DFT results

SnN2S2 in C2/m, holes by HSE06 with spin–orbit coupling -> Seebeck coefficient at 900 K (doping 1e+18 per cm³) 786 μV/K, Seebeck coefficient at 900 K (doping 1e+19 per cm³) 588 μV/K, Seebeck coefficient at 900 K (doping 1e+20 per cm³) 390 μV/K, Seebeck coefficient at 900 K (doping 1e+21 per cm³) 192 μV/K
Zr4FeAg in P4/mcc, No. 124 by r²SCAN -> states at the Fermi level 0.77 per eV per atom
KNbTeO6 in Ima2, No. 46 by r²SCAN shifted to the HSE06 gap -> onset of direct absorption at 1 per μm 4.60 eV, computed onset above band gap 0.45 eV, onset of direct absorption at 10 per μm 5.02 eV, direct absorption at 589 nm 0.00 per μm, efficiency of an ideal solar cell 0.5 μm thick by direct absorption 0.0 %
ErMn2O5 in Pbam, No. 55 by r²SCAN+U -> Curie Weiss temperature without 4f moments 19 K
CdAlSbSe in R3m, No. 160, substitutional B impurity at the Cd site by a hydrogen-like model (on r²SCAN's band mass) (remark: a hydrogen-like estimate) -> defect's donor level by HSE06, below the conduction-band bottom 0.02 eV, defect's deepest level by HSE06, from the nearer band edge 0.02 eV
SrMg3Ag in P21/m by r²SCAN -> field gradient Vzz (Sr) -2.33 ×10²¹ V/m², field gradient's asymmetry (Sr) 0.13, quadrupole coupling size (Sr) 17.2 MHz, highest NQR line (Sr) 2.86 MHz, field gradient Vzz (Ag) 7.47 ×10²¹ V/m², field gradient's asymmetry (Ag) 0.78
Pd4Au5Ga in C2/m by r²SCAN -> states at the Fermi level per eV per atom of its element (Pd 4d) 0.24, states at the Fermi level per eV per atom of its element (Au 5d) 0.10, states at the Fermi level per eV per atom of its element (Ga 4s) 0.12, states at the Fermi level per eV per atom of its element (Ga 4p) 0.29
VMn3Ir12 in P4/mmm, No. 123 by r²SCAN -> mean Bader charge (V) 1.42 e, mean Bader charge (Mn) 1.03 e, mean Bader charge (Ir) -0.37 e
Hg2Ge2AsP3 in C2, No. 5, Ge-site vacancy, at the defect's most favorable μ limit by r²SCAN with HSE06 band edges -> formation energy with Fermi level at valence band top (charge +2) 1.22 eV, formation energy with Fermi level at valence band top (charge 0) 1.10 eV, formation energy with Fermi level at valence band top (charge -1) 2.18 eV, formation energy with Fermi level at valence band top (charge -2) 2.89 eV
La3RuPt2 in P4/mmm by r²SCAN -> colour CIELAB (L*) 79, colour CIELAB (a*) -3, colour CIELAB (b*) 5, colour CIELAB (C*) 6
Rb2MoSe3 in C2/m, No. 12 by r²SCAN+rVV10 -> magnetic moment 0.00 μB/atom
Cu6In in R-3, No. 148 by r²SCAN -> absorption of a small sphere in water (400 to 700 nm) 29 μm²/μm³, absorption of a small sphere in water (700 to 1350 nm) 1.4 μm²/μm³
Mg2SeS in P-4m2, No. 115 by r²SCAN (remark: signs depend on the cell's orientation) -> piezoelectric stress coefficient (e15) 0.26 C/m², piezoelectric stress coefficient (e31) 0.26 C/m²
Ti2Rh2Zn3 in C2/m by r²SCAN -> states at the Fermi level 0.41 per eV per atom
Ag2GeO3 in P212121 by an optimally tuned hybrid (PBE-based, with a spin-orbit correction) -> computed excess of the least direct gap over the band gap, by the optimally tuned hybrid 0.00 eV
defect chalcopyrite zinc gallium telluride, antisite Te on the Ga sublattice, crystallographic site 2c, frac. coords. [0, 0.5, 0.25] by r²SCAN+rVV10 with HSE06 band edges -> zero phonon line (hole capture at charge -1) 1.03 eV, relaxation energy (hole capture at charge -1) 0.19 eV, mean phonon energy (hole capture at charge -1) 15 meV, lower bound on the Huang Rhys factor (hole capture at charge -1) 12.7, classical barrier to nonradiative capture (hole capture at charge -1) 0.91 eV, emission peak if radiative (hole capture at charge -1) 0.84 eV
Ca2NiAu3Ga4 in P-4m2, No. 115, (100) in-plane biaxial strain of +3.6% by HSE06 -> volume 19.9 Å³/atom
B5PAs3Sb in R3m, No. 160 by PBEsol -> bulk modulus 135 GPa
tetragonal SrNb4O6 (001)/L10 MnPt (001) stack by r²SCAN+rVV10 -> work of separation 1.87 J/m², shortest distance across 2.14 Å, contact potential -1.71 eV
chlorine in an interstitial site at the 4H-SiC(0001)/Ti3SiC2(0001) interface, 3.05×10¹⁴/cm² by HSE06 (remark: a lone dopant may differ; an idealized interface; the same calculation in r2SCAN failed its lab check on Si and Ge) -> energy relative to the main interface site (as an interstitial, in the interior of 4H-SiC) 5.56 eV, energy relative to the main interface site (as an interstitial, in the interface) 0.00 eV, energy relative to the main interface site (as an interstitial, in the interior of Ti3SiC2) -0.90 eV
MgCd3SeTe3 in P3m1, No. 156, uniaxially strained by +1.5% along [11-20] by LDA (remark: without LO-TO splitting) -> highest zone-center phonon 284 cm-1
Gd2Pd6Si in R-3m, No. 166 by r²SCAN -> quadrupole coupling size (Pd) 133 MHz, highest NQR line (Pd) 36.7 MHz, field gradient Vzz (Si) -3.08 ×10²¹ V/m², field gradient's asymmetry (Si) 0.00
FeGeOS in P4/nmm, No. 129 by rev-vdW-DF2 -> reflectance at 589 nm 15.42 %, refractive index at 589 nm 1.601, extinction coefficient at 589 nm 0.898, refractive index at 193 nm 1.869, extinction coefficient at 193 nm 0.974
Ba3WO6 (tribarium tungstate) in R-3, No. 148, electrons in the conduction band by HSE06 with spin–orbit coupling -> Seebeck coefficient at 900 K (doping 1e+18 per cm³) -725 μV/K, Seebeck coefficient at 900 K (doping 1e+19 per cm³) -527 μV/K, Seebeck coefficient at 900 K (doping 1e+20 per cm³) -329 μV/K, Seebeck coefficient at 900 K (doping 1e+21 per cm³) -137 μV/K
AuCu3-type UGe3, neutral Ge-site vacancy, Ge-rich conditions by r²SCAN -> formation energy 0.62 eV
BaCaN4 in C2, -3% biaxial strain in the (001) plane by WC -> volume 14.7 Å³/atom
CuScHfS4 in Imma, No. 74, substitutional F impurity at the S site, Wyckoff 8i, at 0.24 0.25 0.01 in direct coordinates by HSE06 (remark: further charges may be stable) -> transition level above valence band (+1/0) 0.90 eV, transition level below conduction band (+1/0) 0.00 eV
LiThAgAs2 in P3m1, No. 156 by r²SCAN -> formation energy -0.97 eV/atom
NaSrAs in P4/nmm, No. 129, type: half-Heusler by the RPA on a second structure type (on r²SCAN's orbitals) -> relative energy of the half-Heusler form by the RPA 7 meV per atom, absolute RPA energy difference from the half-Heusler form 7 meV per atom
Fe2Pt8Au in C2/m, No. 12 by r²SCAN -> magnetisation 0.66 T, spin polarisation at Fermi level -21 %
RbNaO in P4/nmm, No. 129, (001) surface, top layer Rb, then O, from the bulk band edges by r²SCAN (remark: The ionisation energy lies outside the usual range, so it may be wrong) -> surface ionization energy 1.61 eV
CsSH (cesium hydrogen sulfide) in I4/m, No. 87, (211) surface, top layer H, then Cs2S2, from the bulk band edges by HSE06 -> surface electron affinity 0.54 eV